DFT results

Compound, Space group, Method, Remark, Formation energy [eV per atom]
C6H4F4Br2N2, "P-1, no. 2", PET-MAD-S 1.6+D3(BJ) (machine-learned potential), -, -0.52
AlAg3Sr2, "Cm, no. 8", PET-MAD-S 1.6 (machine-learned potential), -, -0.28
SnGe3Se4, "P3m1, no. 156", r2SCAN+rVV10, doubtful: it relaxed to a cell whose proportions differ from the given one's by over 8%, -0.21
Rb5AsS4Cl2, "Amm2, no. 38", r2SCAN+rVV10, -, -1.41
Fe3GeTe2, "P63/mmc, no. 194", r2SCAN+rVV10, -, -0.08
La8As3PSe4, "R-3m, no. 166", r2SCAN+rVV10, -, -2.11
VMoC2, "P-3m1, no. 164", r2SCAN-L, doubtful: it includes the strain energy of another functional's geometry, -0.15
BaRhN, P42/mmc, DFT-r2SCAN, -, -0.58
In3Ti4Zr, "P4/mmm, no. 123", DFT-r2SCAN, -, -0.22
Sm2C3N6, "R-3c, no. 167", DFT-HSE06, -, -0.79
C16H13BrO2, "P21, no. 4", r2SCAN+rVV10, -, -0.09
Sb2B3N3P2, "R3m, no. 160", rev-vdW-DF2, -, 0.13
Be2Cd2STe3, Pmm2, BLYP+D4, -, -0.53
Fe6Ta5Hf2, "R-3m, no. 166", DFT-r2SCAN, -, -0.10
K3Ta(O2)4, I-42m, r2SCAN+rVV10, -, -1.62
Au2Tm, "I4/mmm, no. 139", LAK, -, -0.87